Computed values

scheelite-type scandium vanadate (I41/a), vanadium-on-scandium antisite defect / r2SCAN with HSE06 band edges / double donor level (2+/+) above E_v 1.52 eV / double donor level (2+/+) below E_c 2.46 eV / donor level (+/0) above E_v 2.15 eV / donor ionization energy (+/0) 1.83 eV / acceptor ionization energy (0/-) 3.33 eV / acceptor level (0/-) below E_c 0.65 eV
Ag2InAlS2Se2 (C2) / revTPSS (remark: doubtful: it includes the strain energy of another functional's geometry) / ΔE_f -0.47 eV atom⁻¹